Simulation summary

DFT-r2SCAN gives Nb2P4O15 in P21 an elastic tensor component C46 of 6.6 GPa.

r2SCAN+rVV10 gives Ba₃Bi₂Te₂S₄ in R3̄m a bulk-to-shear modulus ratio of 1.78, a speed of sound (longitudinal) of 3.36 km s⁻¹, a speed of sound (transverse waves) of 1.90 km s⁻¹, a Debye sound velocity vD of 2.12 km s⁻¹, a TD of 198 K and a theoretical minimum κL of 0.39 W/(m·K).

r2SCAN+U gives Fe₂OF₃ in Cm a calculated bandgap of 0.98 eV.

DD-r2SCANH with spin-orbit coupling gives dolomite-type SrMg(CO₃)₂ a calculated bandgap of 9.67 eV.

DFT-r2SCAN predicts that Ca₂Ir₂B in Immm has a heat of formation of -0.50 eV/atom.

HSE12s predicts that a neutral W vacancy (next to 3 Nb and 5 W) in NbW2 in P-3m1 (36-atom cell) has a mean density of states in a window of roughly ±0.4 eV centred on EF of 0.511 states/eV per atom.

DFT-HSE06 gives Li₄MnSc₃S₈ in R3̄m a calculated Eg (one spin channel) of 2.57 eV.

r2SCAN+rVV10 predicts that K₃La₂CeSe₆ in C2/m has a 3p-projected electron count per K site in the occupied bands of 6.0, a centre of gravity of the occupied K 3p states with respect to the top of the valence band of -14.28 eV, a 5d-projected electron count per La site in the occupied bands of 1.7, a 4f-projected electron count per La site in the occupied bands of 0.2, a centre of gravity of the occupied La 4f states with respect to the top of the valence band of -2.07 eV and a 5d-projected electron count per Ce site in the occupied bands of 1.7.

DFT (LDA) gives Hf₂TiSe₄Te₂ in P3m1 (+4.5% shear strain between [11-20] and [0001]) a calculated bandgap of 0.00 eV.

BLYP gives CdSnAsSb in Cm a mean density of states in a window of roughly ±0.4 eV centred on EF of 0.110 states/eV per atom.

r2SCAN+rVV10 predicts that BaCaSn in Pnma has a heat of formation of -0.84 eV/atom.

DFT-r2SCAN gives layered perovskite strontium pyroniobate in Cmc2₁ a largest squared coupling factor of the longitudinal thickness mode of 12.5 %, a d33,max of 24.3 pC/N, a maximum longitudinal piezoelectric stress coefficient of 2.91 C/m2, a highest e31,f of a substrate-clamped film of 2.76 C/m2, a highest longitudinal piezoelectric g constant of 61.7 mV m/N and a largest ratio of the squared effective piezoelectric coefficient e31,f to the absolute permittivity of 21.4 GPa.

DFT-r2SCAN predicts that LiAgCuF₆ in C2/c has an energy above the convex hull of 0.0 meV per atom, a crystal binding energy relative to isolated atoms of 3.43 eV/atom and a mass per unit volume of 4.66 g/cm^3.

DFT-r2SCAN gives ordered PbS₀.₅Se₀.₅ in R3̄m a cell volume per atom of 28.0 Å³/atom.

r2SCAN+rVV10 gives RbNaS in P4/nmm a √⟨u²⟩ per Cartesian component for Rb at 0 K of 0.055 Å, a √⟨u²⟩ per Cartesian component for Na at 0 K of 0.068 Å and a √⟨u²⟩ per Cartesian component for S at 0 K of 0.060 Å.

r2SCAN+rVV10 predicts that C₇H₇Cl₂NO₂S in P1̄ has an elastic tensor component C44 of 9.4 GPa, an elastic tensor component C55 of 7.3 GPa, an elastic tensor component C66 of 5.6 GPa, an elastic tensor component C14 of -1.2 GPa, an elastic tensor component C15 of -1.5 GPa and an elastic tensor component C16 of 2.6 GPa.